Computed values

According to DFT-r2SCAN, the (001) facet of Lu2O2(O2) [C2/m] (top layer O, then Lu) has a theoretical band gap energy at the crystal face of 4.30 eV.
At the DFT-r2SCAN level, a (110)-oriented Cu2CdSiSe4 surface [Pmn2_1] (top layer CdSe, then CuSe) shows a theoretical band gap energy at the crystal face of 0.80 eV.
At the DFT-r2SCAN level, a (110)-oriented cubic sodium tetraselenophosphate surface [I-43m] (top layer a half layer of Na, then Se) shows a theoretical band gap energy at the crystal face of 1.53 eV.
According to DFT-r2SCAN, the (010) surface of BaZnO2 [Cmcm] (ending in O over Ba) has a theoretical band gap energy at the crystal face of 2.36 eV.
According to DFT-r2SCAN, a (10-10)-oriented jeremejevite Al6(BO3)5F3 surface (top layer a half layer of F, then 2 O) has a theoretical band gap energy at the crystal face of 5.25 eV.
According to DFT-r2SCAN, a (102)-oriented DyBi2O4Br surface [P4/mmm] (top layer O, then O and Bi) (remark: 4f levels left out) has a theoretical band gap energy at the crystal face of 1.81 eV.
According to DFT-r2SCAN, a (001)-oriented SrTm2S4 surface [Pnma] (top layer S, then S and Sr) (remark: 4f levels left out) has a theoretical band gap energy at the crystal face of 2.07 eV.
According to DFT-r2SCAN, the (10-11) surface of Ba2BiSbO6 [R-3] (ending in half a plane of Bi over O) has a theoretical band gap energy at the crystal face of 2.12 eV.
According to DFT-r2SCAN, a (010)-oriented CaMg2Ga2N4 surface [Cm] (top layer CaMg2Ga2N4, then CaMg2Ga2N4) has a theoretical band gap energy at the crystal face of 1.56 eV.
At the DFT-r2SCAN level, a (001)-oriented BeGeAs2 surface [I-42d] (top layer a half layer of As, then BeGe) shows a theoretical band gap energy at the crystal face of 0.49 eV.
At the DFT-r2SCAN level, a (100)-oriented monoclinic zinc diarsenide surface (top layer ZnAs, then 2 As) shows a theoretical band gap energy at the crystal face of 0.52 eV.
According to r²SCAN+U, the (10-1) facet of iron(II) pyroborate (Fe2B2O5) [P-1] (top layer O, then Fe, B and O) has a theoretical band gap energy at the crystal face of 2.56 eV.